First-principles data

triclinic C₂₀H₁₆F₈I₄O₄ (space group P1̄); r²SCAN+rVV10; conventional cell volume 646.4 Å³; number of formula units Z 1
monoclinic SbAsO₃ (space group P2₁/c); GGA-PBE; conventional cell volume (20 atoms) 417.8 Å³
orthorhombic NiIrW₂ (space group Pmmm); PET-OMat-S (machine-learned potential); conventional cell volume 57.48 Å³; number of atoms in the cell 4
monoclinic Ni₃PdMn (space group Cm); GGA-PBEsol; conventional cell volume 113.8 Å³; number of formula units Z 2
tetragonal Zn₂CdTe₃ (space group I4̄m2); PET-OMat-S (machine-learned potential); conventional cell volume (12 atoms) 380.3 Å³; volume per atom 31.69 Å³
orthorhombic PtMg₂Ba (space group Cmcm); MACE-MPA-0 (machine-learned potential); conventional cell volume 435.9 Å³; number of formula units Z 4; volume per atom 27.24 Å³
MgAgAs-type PtTiGe; LAK; conventional cell volume (12 atoms) 215.9 Å³
PuGe3 (space group P4/mmm); r²SCAN; conventional cell volume 75.86 Å³; number of formula units Z 1